compound; method; result
Cu(110) grown on cubic CdS(110); r2SCAN+rVV10; "shortest distance across 2.23 Å; interface dipole -0.336 eV"
MgAu(111) grown on CaAgP(10-10); r2SCAN+rVV10; "shortest distance across 2.51 Å; interface dipole 0.54 eV"
SiO2(101) (P41212) grown on PbO(100); r2SCAN+rVV10; shortest distance across 2.32 Å
SiO2(100) (I-42d) grown on cubic CdSe(110); r2SCAN+rVV10; shortest distance across 1.83 Å
Rh(111) grown on Ba2ZrS4(001); r2SCAN+rVV10; "shortest distance across 2.27 Å; interface dipole 2.45 eV"
P4/mmm FePt(100) on R-3c LaAlO3(10-14); r2SCAN+rVV10; "shortest distance across 2.01 Å; interface dipole 0.16 eV"
R-3m PdCoO2(01-12) on Immm Li2PdO2(001); r2SCAN+rVV10; "shortest distance across 1.94 Å; interface dipole 1.70 eV"
Pnma Cr3C(001) on P21/m V2O5(001); r2SCAN+rVV10; "shortest distance across 1.86 Å; interface dipole -2.64 eV"